crystal & space group & system & experiment & method & remark & result \\
\hline
TiNi2Al5 & I4/mmm & - & - & r2SCAN & - & elastic constant (C11) 256 GPa; elastic constant (C12) 58.7 GPa; elastic constant (C13) 91.3 GPa; elastic constant (C33) 229 GPa; elastic constant (C44) 110 GPa; elastic constant (C66) 94.7 GPa \\
Ca1 La1 Mn1 O6 Ti1 & Pc & - & - & r²SCAN+U & - & mean Bader charge (Ca) 1.61 e; mean Bader charge (La) 2.15 e; mean Bader charge (Mn) 1.84 e; mean Bader charge (Ti) 2.35 e; mean Bader charge (O) -1.33 e \\
Pt2TiO6 & P-31m & temperature: 300 & - & Boltzmann equation in PET-MAD, on a structure that the potential relaxed and DFT didn't & - & share of the lattice thermal conductivity that is tunnelling between modes at 300 K by the Boltzmann equation in a learned potential 1.00 %; share of the heat-carrying phonons' scattering that is by four-phonon collisions at 300 K by the Boltzmann equation in a learned potential 3.0 %; free path beyond which half of the heat is carried at 300 K by the Boltzmann equation in a learned potential 81.3 nm; lattice thermal conductivity along a at 300 K by the Boltzmann equation in a learned potential 35.17 W/(m K); lattice thermal conductivity along b at 300 K by the Boltzmann equation in a learned potential 35.17 W/(m K); lattice thermal conductivity along c at 300 K by the Boltzmann equation in a learned potential 20.93 W/(m K) \\
rutile SnO2 & P42/mnm & - & band gap = 3.5 eV (n-type electrode) & DD-r²SCANH & - & calculated smallest direct gap 3.708 eV \\
Ga1 Mg2 & P6̄2c & - & - & MN15-L & doubtful & density of states within about 0.4 eV of the Fermi level 0.281 states/eV per atom \\
manganese aluminate spinel & - & - & - & PBEsol & in its own antiferromagnetic order & net magnetic moment 0.00 μB/atom \\
Ga1 In8 Sn2 & Immm & - & - & r2SCAN & - & colour CIELAB (L*) 95; colour CIELAB (a*) 0.00; colour CIELAB (b*) 0.00; colour CIELAB (C*) 0.00 \\
cadmium germanium nitride (CdGeN₂) & Pna2₁ & - & - & r2SCAN & signs depend on the cell's orientation & ions' part of the Pockels coefficient (r13) -0.46 pm/V; ions' part of the Pockels coefficient (r42) -0.29 pm/V; ions' part of the Pockels coefficient (r51) -0.14 pm/V; ions' part of the Pockels coefficient (r33) 0.31 pm/V; ions' part of the Pockels coefficient (r23) -0.53 pm/V \\
Cl6 Hg1 Mn1 Pb1 & P3̄1c & - & - & r²SCAN+U+rVV10 & - & nearest neighbours (Mn–Cl) 2.54 Å; nearest neighbours (Hg–Cl) 2.67 Å; nearest neighbours (Pb–Cl) 2.89 Å \\
WC (101̄0)/Rb₂PtC₂ (101̄0) & - & - & - & r²SCAN+rVV10 & - & shortest distance across 3.02 Å; interface dipole 3.53 eV \\
NaSrAlF6 & P312 & - & - & HSE06 & doubtful: two programs disagree under PBEsol; without LO-TO splitting & highest zone-center phonon frequency 556 cm-1 \\
Au3 In1 Y4 & P4/mmm & - & - & r2SCAN & - & colour CIELAB (L*) 71; colour CIELAB (a*) 1; colour CIELAB (b*) 2; colour CIELAB (C*) 3 \\
HfO2 & Pca21 & Sc on Hf's site next to interstitial H & - & HSE06 & - & metastable transition level above valence band (0/-1) 5.67 eV; metastable transition level below conduction band (0/-1) 0.42 eV; metastable transition level above valence band (-1/-2) 2.91 eV; metastable transition level below conduction band (-1/-2) 3.18 eV \\
S1 Se2 Te1 Zr2 & Pm & +2.4% [001] uniaxial strain & - & HSE06+D3(BJ) & - & volume 25.0 Å³/atom \\
Ba1 Ir1 O6 Sr2 & P2₁/c & - & - & r2SCAN & - & electrons per atom (filled shells, Ba 5p) 5.8; band centre from the valence band top (filled shells, Ba 5p) -11.22 eV; electrons per atom (filled shells, Ir 5d) 6.0; band centre from the valence band top (filled shells, Ir 5d) -4.82 eV; electrons per atom (filled shells, O 2p) 5.1; band centre from the valence band top (filled shells, O 2p) -2.36 eV \\
chromium(III) fluoride (CrF₃) & R3̄c & - & - & r²SCAN+U & - & percent change of axes for 1 percent of volume (a) 0.51; percent change of axes for 1 percent of volume (c) -0.03 \\
Mn2 Ni1 Zr3 & P4/mmm & - & - & r2SCAN & With all its spins parallel, the crystal lies 1.7 meV per spin above this order in r2SCAN, which is far less than in the model. So its spins don't follow the model, and none of these values can be relied on & Neel temperature 935 K; mean field temperature 1100 K; Curie Weiss temperature 887 K; magnon bandwidth 290 meV; fastest magnon speed 36 km/s \\
(110) As4 Ge1 Si1 Zn2 surface & I4̄ & ZnGeAs₂ termination above ZnSiAs₂, from the bulk band edges & - & HSE06 & - & surface ionization energy 5.30 eV \\
LaPdPt2Ga2 & Cmmm & - & - & r2SCAN & - & resistivity times mean free path along worst axis 24.3 ×10⁻¹⁶ Ω m² \\
(101̄0) alpha-boron oxide surface & - & B termination above O (out of BO₂) and O, from the bulk band edges & - & r2SCAN & - & surface electron affinity 1.43 eV \\
C₄H₆N₄O₃Se₂ & P1̄ & - & - & CHGNet 0.3.0+D3(BJ) (machine-learned potential) & - & volume 10.6 Å³/atom \\
As1 Ca1 N1 Ni1 & P4/nmm & - & - & r2SCAN & - & field gradient Vzz (N) 4.60 ×10²¹ V/m²; field gradient's asymmetry (N) 0.00; quadrupole coupling size (N) 2.27 MHz; highest NQR line (N) 1.71 MHz \\
LaNi4Zn & Cmmm & - & - & r2SCAN & - & elastic constant (C11) 208 GPa; elastic constant (C12) 95.2 GPa; elastic constant (C13) 100 GPa; elastic constant (C22) 198 GPa; elastic constant (C23) 85.0 GPa; elastic constant (C33) 244 GPa \\
Se1 Sn1 Te1 Zn1 & Pm & - & - & r2SCAN & - & elastic Debye temperature 164.3 K \\